Simulation summary

WC predicts that Ba2 Pb3 S6 Sn1 [#5] (remark: doubtful: the cell and its end members may not have kept one structure) has an energy of mixing from Ba5SnS6 and Pb5SnS6 in the C2/m structure of -1.796 meV/atom.